DFT results

formula, symmetry, theory, remark, magnetic moment [μB per formula unit]
triclinic C6H6Cl2CuN4, P-1, r2SCAN+rVV10, -, 1.00
NaAgCuF5, C2/c, r2SCAN, -, 0.00
hexagonal SmHS, P63/mmc, r2SCANh, 4f moments left out, 0.00
cubic BaSrTaMoO6, F-43m, r2SCAN+rVV10, -, 0.00